First-principles data

When hexaindium heptasulfide (In$_{6}$S$_{7}$) (P2$_{1}$/m) is calculated with r²SCAN, the unit cell volume is 610.0 Å³, the number of atoms in the cell is 26 and the volume per atom is 23.46 Å³.
We ran EAM (force field) on intermetallic TiAgPt$_{2}$ (P4/mmm) and found that its unit cell volume (4 atoms) is 63.01 Å³.
We ran r²SCAN on platinum cadmium silicide (PtCdSi) (Pnma) and found that its unit cell volume (Z = 4) is 201.8 Å³.
We ran PET-OMat-S (machine-learned potential) on intermetallic NiAg$_{3}$ (Pnnm) and found that its unit cell volume is 127.9 Å³, its number of atoms in the cell is 8 and its volume per atom is 15.99 Å³.
When intermetallic Ca$_{2}$Ag$_{3}$Ga$_{3}$ (Pm) is calculated with PET-OMat-S (machine-learned potential), the unit cell volume is 172.3 Å³, the number of formula units Z is 1 and the volume per atom is 21.54 Å³.
When Chevrel-phase Mo$_{3}$Te$_{4}$ is calculated with PET-OMat-S (machine-learned potential), the unit cell volume (hexagonal axes, Z = 6) is 1096 Å³ and the volume per atom is 26.08 Å³.
When barium osmium phosphide (BaOs$_{2}$P$_{2}$) (I4/mmm) is calculated with r2SCAN+rVV10, the unit cell volume (Z = 2) is 198.6 Å³.
When InAlO3 (C2/m) is calculated with GGA-PBEsol, the unit cell volume (20 atoms) is 218.1 Å³.
We ran HSE on intermetallic Sc$_{2}$RuMg$_{2}$ (I4/mmm) and found that its unit cell volume is 207.9 Å³, its number of formula units Z is 2 and its volume per atom is 20.79 Å³.
When BiC$_{4}$Li$_{4}$ (P3m1) is calculated with r²SCAN, the unit cell volume is 255.6 Å³ and the number of formula units Z is 2.
We ran r²SCAN on Zr8C5O4 (C2/m) and found that its unit cell volume (34 atoms) is 446.8 Å³.
When zirconium titanium nitride (ZrTi$_{5}$N$_{6}$) (C2/m) is calculated with r²SCAN, the unit cell volume is 238.8 Å³ and the number of formula units Z is 2.
When lithium hexafluorosilicate (Li$_{2}$SiF$_{6}$) (P2$_{1}$2$_{1}$2) is calculated with GGA-PBE, the unit cell volume (18 atoms) is 186.3 Å³.
When zirconium molybdenum nitride (ZrMo$_{2}$N$_{3}$) (P4/nmm) is calculated with HSE, the unit cell volume (12 atoms) is 125.6 Å³ and the volume per atom is 10.47 Å³.
When gallium aluminum arsenide (Ga$_{2}$AlAs$_{3}$) (Imm2) is calculated with PET-OMAD-S (machine-learned potential), the unit cell volume is 273.6 Å³ and the number of atoms in the cell is 12.
When intermetallic RuIr$_{7}$ (Fm$\bar{3}$m) is calculated with r²SCAN, the unit cell volume (Z = 4) is 451.7 Å³ and the volume per atom is 14.11 Å³.
When S$_{3}$Se$_{3}$TiZr$_{2}$ (P3m1) is calculated with LDA, the unit cell volume (9 atoms) is 188.5 Å³ and the volume per atom is 20.95 Å³.
We ran r²SCAN on Ca3Ni8Ag (R-3m) and found that its unit cell volume (hexagonal axes) is 538.9 Å³ and its number of atoms in the cell is 36.
We ran PET-OMat-S (machine-learned potential) on strontium zinc germanide (SrZnGe) (P$\bar{6}$m2) and found that its unit cell volume (Z = 1) is 75.92 Å³.
When CCdCsFO$_{3}$ (P$\bar{6}$m2) is calculated with PBEsol+D3(BJ), the unit cell volume (Z = 1) is 106.1 Å³.
When yttrium tungsten oxide (Y$_{6}$WO$_{12}$) (R$\bar{3}$) is calculated with r²SCAN, the unit cell volume (hexagonal axes) is 769.5 Å³, the number of formula units Z is 3 and the volume per atom is 13.50 Å³.
When C11b niobium disilicide (I4/mmm) is calculated with r²SCAN, the unit cell volume (6 atoms) is 88.42 Å³ and the volume per atom is 14.74 Å³.
When magnesium mercury antimonide (Mg$_{5}$Hg$_{3}$Sb) (P6$_{3}$/mcm) is calculated with GGA-PBEsol, the unit cell volume is 390.1 Å³ and the number of atoms in the cell is 18.
When Pb$_{2}$S$_{6}$Si (Ibam) is calculated with r2SCAN+rVV10, the unit cell volume is 1018 Å³ and the number of atoms in the cell is 36.